| compound | symmetry | system | functional | result |
|---|---|---|---|---|
| ordered MnSn0.5Ge0.5 | I4mm | (001)-plane biaxial strain: +3% | LDA | electronic DOS in a window of about ±0.2 eV centered on the Fermi energy 0.871 states/eV per atom; mean Fermi velocity ⟨v_F⟩ 1.342 10⁵ m/s |
| VW2S3Se3 | Cm | (100)-plane biaxial strain: +3%, cell clamped out of plane | r2SCAN+D3(BJ) | electronic DOS in a window of about ±0.2 eV centered on the Fermi energy 0.342 states/eV per atom; strain energy E_s 14.93 meV atom⁻¹; direction-averaged in-plane stress σ_ip (positive for tension) 4.053 GPa |